Computed values

formula & symmetry & system & functional & remark & result \\
\hline
CuRu & P4/mmm & lattice fixed to that of RuIr & LDA & - & D(E) averaged from about 0.2 eV below to about 0.2 eV above E$_F$ 1.601 states/eV per atom; average band velocity magnitude at E$_F$ 3.220 10⁵ m/s; maximum site-projected spin moment 0.000 μB \\
AlGeP & P3m1 & - & HSE06 & - & lowest q = 0 optical phonon frequency ν$_{opt}$ (minus sign if imaginary) 75.82 cm⁻¹ \\
chalcopyrite SnBeP$_2$ & - & - & r2SCAN + SOC & - & valence-band split-off energy 0.097 eV; magnitude of the valence-band spin splitting 0.00 meV; conduction-band spin splitting Δ$_c$ 0.00 meV \\
Tm3U2O10 & C2/m & - & r2SCAN+U shifted to the HSE06 gap & 4f levels left out & calculated energy difference ΔE (absorption onset minus band gap) 0.16 eV \\
Ti$_2$Ca$_3$O$_7$ & I4/mmm & - & r2SCAN & - & nearest-neighbour Ti–O distance 1.92 angstrom; nearest-neighbour Ca–O distance 2.24 angstrom \\
Al$_3$Pd$_2$Ce & P6/mmm & - & r2SCAN & - & Al quadrupolar coupling magnitude 6.10 MHz; highest nuclear quadrupole resonance frequency of aluminum 1.82 MHz \\
FeCuBaF$_7$ & Cc & - & r2SCAN+U & - & calculated band gap 1.42 eV \\
WSrON$_2$ & Pmc2$_1$ & - & r2SCAN & - & a-axis electron effective mass 0.23 m_0; electron m* (∥ c) 0.88 m_0; effective electron mass in the b direction 2.2 m_0 \\
ZrTi2Ni2Pd2As4 & Pm & - & r2SCAN & - & volume 16.1 Å³/atom \\
NpLaRb$_2$Te$_4$ & P2/m & - & HSE06 & - & calculated band gap 1.97 eV \\
RhSeSO$_8$ & Cm & - & PBEsol+DMFT & - & largest persistent d-electron local moment in the paramagnet 0.841 μB; largest equal-time local magnetic moment of any d shell 1.429 μB \\
CeAg2HgCl8 & P2/m & - & r2SCAN+rVV10 & - & EFG tensor eigenvalue V$_{zz}$ for Ag -0.31 ×10²¹ V/m² \\